Q: What does r2SCAN with HSE06 band edges give for N on Ge's site in Ca4GeN4 in P21/c (in the growth that favours it most)?
A: The ΔEf(q = +1) with the Fermi energy at the VBM is 2.69 eV, the ΔEf(q = -1) with the Fermi energy at the VBM is 5.99 eV, the ΔEf(q = -2) with the Fermi energy at the VBM is 8.30 eV and the ΔEf(q = -3) with the Fermi energy at the VBM is 11.21 eV.